Simulation summary

- Mg15V (P-6m2): DFT-r2SCAN (remark: metallic, and in good metals electrons carry most of the heat) B/G 1.54, longitudinal sound velocity vL 6.35 km/s, S-wave velocity VS 3.75 km/s, average speed of sound 4.15 km/s, Debye temperature θD 441 K, minimum lattice thermal conductivity κ_min 0.98 W m-1 K-1
- Sr2Pd4Ge3Bi (P-4m2): DFT-r2SCAN rigidity modulus 22.8 GPa, elastic modulus 63.0 GPa, Poisson's ratio 0.38, mass density 8.06 g/cm^3, modulus of hydrostatic compression 86.7 GPa, A^U 0.61
- NbTiMoS6 (P3m1): rVV10 theoretical E_gap 0.00 eV
- La3ZnN (Pm-3m): r2SCAN+rVV10 real part of the relative permittivity at 633 nm -7.8, imaginary part of the dielectric constant at a wavelength of 633 nm 18
- Y3MgCo8 (R3m): DFT-r2SCAN first-neighbor distance r(Co–Co) 2.44 Å, Y–Co nearest-neighbor distance 2.84 Å, Mg–Co nearest-neighbor distance 2.89 Å
- KNbSe3 (R-3): DFT-PBEsol (remark: without LO-TO splitting) ω_max(Γ) 267 cm⁻¹
- Na2Li2PdO4 (C2/m): DFT-r2SCAN E above hull 61 meV per atom, atomization energy per atom 3.74 eV atom⁻¹, mass density 4.06 g/cm^3
- L12 TiPt3 (Pm-3m), Y substituting for Pt, 1 in 24: HSE12s density of electronic states g(E) within roughly 0.4 eV on either side of the Fermi level 0.449 states/eV per atom